Computed values

rock-salt baria (Fm-3m, cubic) by derived from AFQMC on cohesion (with the RPA's size correction) => correlation part of the cohesive energy 2.05 eV atom⁻¹